Hf2NSe (space group R3m) by optB88-vdW -> N(E) within ~0.2 eV of E_F 0.587 states/eV per atom, mean Fermi speed 4.496 10⁵ m/s
HfMn2P2, (100) film, about 8 Å thick (on the ordered crystal's own axes) by r2SCAN -> N(E) within ~0.2 eV of E_F 0.668 states/eV per atom, spin polarization near the Fermi level -43.70 %, maximum atom-resolved spin moment 3.381 μ_B